Within r²SCAN, BiMg2ZrO6 (R3) is found to have a one-dimensional rms displacement of Bi atoms at 298 K of 0.063 Å, a one-dimensional rms displacement of Mg atoms at 298 K of 0.074 Å, a one-dimensional rms displacement of Zr atoms at 298 K of 0.061 Å and a one-dimensional rms displacement of O atoms at 298 K of 0.077 Å.